With r2SCAN, we obtain for Ag6Si (space group P4/mmm) a ΔE_hull of 120 meV per atom, an atomisation energy per atom of 3.01 eV atom⁻¹, a N(EF) of 0.29 per eV per atom, a γ_band of 4.69 mJ/(mol K²) and a ρ of 9.04 g cm⁻³.